Calculated properties

r2SCAN+rVV10 run on Hg4TeSe2S [I-42m, #121] finished: transverse sound velocity = 1.16 km/s, vm = 1.31 km/s, Debye temperature (ΘD) = 127 K, minimum lattice thermal conductivity κ_min = 0.29 W/m·K